Computed values

Formula & Theory & Remark & Result \\
\hline
junction between In$_{0.375}$Ga$_{0.625}$P and GaAs (substrate: GaAs(001)) & HSE06 with spin–orbit coupling & - & conduction band discontinuity ΔE$_c$ (positive if higher in the second layer) -0.226 eV; valence band discontinuity ΔE$_v$ (positive if higher in the first layer) -0.421 eV; calculated band gap of the first layer 1.951 eV; calculated band gap of the second layer 1.304 eV \\
junction between Zn$_{0.375}$Cd$_{0.625}$Se and CdS$_{0.75}$Se$_{0.25}$ (substrate: InP(001)) & HSE06 with spin–orbit coupling & - & conduction band discontinuity ΔE$_c$ (positive if higher in the second layer) -0.156 eV; valence band discontinuity ΔE$_v$ (positive if higher in the first layer) 0.386 eV; calculated band gap of the first layer 1.618 eV; calculated band gap of the second layer 1.848 eV \\
β-AlIn0.5Ga0.5O3/β-Ga2O3 on β-Ga2O3(010) & a dielectric-dependent hybrid with spin–orbit coupling & - & conduction band discontinuity ΔE$_c$ (positive if higher in the second layer) -0.061 eV; calculated band gap of the first layer 5.138 eV; calculated band gap of the second layer 5.041 eV \\
junction between InAs$_{0.625}$P$_{0.375}$ and In$_{0.8125}$Al$_{0.1875}$As (substrate: InAs$_{0.625}$P$_{0.375}$(001)) & HSE06 with spin–orbit coupling & - & conduction band discontinuity ΔE$_c$ (positive if higher in the second layer) 0.0781 eV; valence band discontinuity ΔE$_v$ (positive if higher in the first layer) -0.0391 eV; calculated band gap of the first layer 0.672 eV; calculated band gap of the second layer 0.711 eV \\
junction between β-Al$_{0.75}$In$_{0.5}$Ga$_{0.75}$O$_3$ and β-In$_{0.5}$Ga$_{1.5}$O$_3$ (substrate: β-Al$_{0.75}$In$_{0.5}$Ga$_{0.75}$O$_3$(010)) & a dielectric-dependent hybrid with spin–orbit coupling & - & conduction band discontinuity ΔE$_c$ (positive if higher in the second layer) -0.477 eV; calculated band gap of the first layer 4.952 eV; calculated band gap of the second layer 4.446 eV \\
MgS0.4375Te0.5625/Hg0.0625Zn0.9375Te on ZnTe(110) & HSE06 with spin–orbit coupling & - & conduction band discontinuity ΔE$_c$ (positive if higher in the second layer) -0.066 eV; valence band discontinuity ΔE$_v$ (positive if higher in the first layer) -0.974 eV; calculated band gap of the first layer 2.823 eV; calculated band gap of the second layer 1.783 eV \\
KNb0.5Sb0.5O3/BaZr0.25Ti0.75O3 on KNb0.5Sb0.5O3(001) & a dielectric-dependent hybrid with spin–orbit coupling & this method failed a lab check: barrier for electrons & conduction band discontinuity ΔE$_c$ (positive if higher in the second layer) -0.799 eV \\
junction between In$_{0.5}$Al$_{0.125}$Ga$_{0.375}$As and In$_{0.3125}$Al$_{0.6875}$As$_{0.875}$Sb$_{0.125}$ (substrate: InP(001)) & HSE06 with spin–orbit coupling & - & conduction band discontinuity ΔE$_c$ (positive if higher in the second layer) 0.637 eV; valence band discontinuity ΔE$_v$ (positive if higher in the first layer) 0.0729 eV; calculated band gap of the first layer 0.825 eV; calculated band gap of the second layer 1.53 eV \\